| Crystal | Space group | System | Method | Result |
|---|---|---|---|---|
| stannite copper cadmium germanium selenide | - | Rh substitutional on Cd, 1 in 5 | PBEsol | substitution energy 1.59 eV |
| Co2PtNiAlSi | I212121 | -1.5% biaxial strain in the (100) plane, other dimensions held | SG4 | density of states N(E) averaged over approximately EF ± 0.4 eV 0.950 states/eV per atom; energy difference ΔE with respect to the unstrained lattice 7.944 meV/atom; half-trace of the in-plane stress tensor (compression negative) -6.516 GPa |